- Nd₂CuRhO₆ (P2₁/c, #14): r2SCAN (remark: 4f moments left out) max. atomic moment 0.80 μB, net magnetization 0.20 T, ferromagnetic stabilization energy relative to the lowest competing magnetic order 24.2 meV per magnetic atom